| formula | space group | method | states at the Fermi level [per eV per atom] |
|---|---|---|---|
| TaNb12Pd3 | Pmmm | r2SCAN | 1.05 |